Simulation summary

- GaSiCN in P3m1: HSE06 hybrid DFT cell volume V 42.83 Å³, number of formula units Z 1
- Zn$_3$CdSe$_4$ in Pmm2: Stillinger-Weber (force field) unit cell volume 191.4 Å³, number of formula units Z 1, volume per atom 23.93 Å³
- HfSiCSn in P3m1: HSE06 hybrid DFT cell volume (4 atoms) 74.85 Å³, volume per atom 18.71 Å³
- Cr2O2(TeO3) in Ama2: r2SCAN+U cell volume 399.0 Å³, number of formula units Z 4
- Mg2Hg3S5 in Imm2: SevenNet-l3i5 (machine-learned potential) unit cell volume 509.8 Å³, number of formula units Z 2
- NbTaO$_5$ in Pmn2$_1$: PET-OMAD-S (machine-learned potential) conventional cell volume (Z = 2) 193.8 Å³
- Co(OH)$_3$·H$_2$O in P2$_1$: r2SCAN+U+rVV10 unit cell volume 138.8 Å³, number of atoms in the cell 20
- fluorite-type In$_2$Au: r2SCANh unit cell volume (Z = 4) 280.4 Å³